Computed values

| Formula | Symmetry | Functional | Elastic constant C11 [GPa] | Elastic constant C12 [GPa] | Elastic constant C13 [GPa] | Elastic constant C33 [GPa] | Elastic constant C44 [GPa] | Elastic constant C66 [GPa] |
|---|---|---|---|---|---|---|---|---|
| Zr₄VZn₃ | P4/mmm | r2SCAN meta-GGA | 148 | 97.7 | 91.3 | 150 | 73.6 | 68.0 |